First-principles data

With HISS, we obtain for Mg₂CuAs₂O₈ (P1̄) a max. atomic spin moment ms of 0.798 Bohr magnetons.
Calculations on Rb2NaMnO4 (P21/m) with HSEsol yield a max. atomic spin moment ms of 1.630 Bohr magnetons.